InCl (indium monochloride) in Fm-3m by WC → volume of the conventional unit cell (Z = 4) 245.7 Å³
TaVO5 in P2/m by DFT (PBEsol) → unit cell volume (14 atoms) 219.0 Å³, volume per atom 15.64 Å³
VPd2Au in P4/mmm by mBEEF → unit cell volume (Z = 1) 59.19 Å³
ZrTi7N8 in Fm-3m by DFT (r2SCAN) → volume of the unit cell 629.1 Å³, number of formula units Z 4
Re3FePdNi3 in P4mm by hybrid DFT (HSE06) (remark: doubtful) → cell volume V (Z = 1) 102.7 Å³
SbTaBi2F2 in P-6m2 by PBE+D3(BJ) → unit cell volume (6 atoms) 121.6 Å³
KBa7Sr7Gd(O2)16 in P1 by DFT (r2SCAN) → conventional cell volume (Z = 1) 747.4 Å³
ScNbC2 in R-3m by PET-MAD-S 1.6 (machine-learned potential) → cell volume (hexagonal axes) 142.4 Å³, number of formula units Z 3
ScPtZn in I4mm by TM → unit-cell volume (6 atoms) 98.06 Å³, volume per atom 16.34 Å³
Sc6NiRu2Ir3 in C2/m by DFT (r2SCAN) → unit-cell volume (24 atoms) 391.3 Å³
ThInPo in I4/mmm by DFT (r2SCAN) → volume of the unit cell (Z = 4) 373.8 Å³
Cs2K2ZnAs2 in R-3m by DFT (LDA) → conventional cell volume (hexagonal axes, 21 atoms) 779.9 Å³, volume per atom 37.14 Å³
Y3Ge2 in R-3m by r2SCAN+D3(BJ) → volume of the unit cell (hexagonal axes, Z = 3) 447.2 Å³
LiCdPTe4 in I-4 by DFT (PBEsol) → unit cell volume 451.9 Å³, number of formula units Z 2
AuIn2 in P4/mmm by DFT (r2SCAN) → volume of the unit cell (Z = 1) 69.53 Å³
In2Al2PBi3 in P3m1 by CAM-B3LYP → cell volume 251.8 Å³, number of atoms in the cell 8, volume per atom 31.48 Å³
WMoTe4 in P-6m2 by rVV10 → unit cell volume 159.6 Å³, number of atoms in the cell 6
MnGa3O6 in P-1 by r2SCAN+U → unit cell volume (Z = 2) 214.2 Å³
CsLaIr4Ge2Si2 in P4/mmm by DFT (r2SCAN) → unit cell volume 214.4 Å³, number of atoms in the cell 10, volume per atom 21.44 Å³
SrCo3B in Imma by MACE-MPA-0 (machine-learned potential) → volume of the conventional unit cell 300.2 Å³, number of atoms in the cell 20, volume per atom 15.01 Å³
Zr2Ni9Al in P4/mmm by DFT (r2SCAN) → cell volume V 146.2 Å³, number of atoms in the cell 12
AlGaNAs in Pm by PET-OMAD-S (machine-learned potential) → cell volume V 140.5 Å³, number of atoms in the cell 8
Pb4SnSeTe4 in Imm2 by GFN1-xTB (tight binding) → unit cell volume 564.5 Å³, number of atoms in the cell 20
Sb3O2F5 in P2/c by r2SCAN+rVV10 → unit cell volume 653.2 Å³, number of formula units Z 4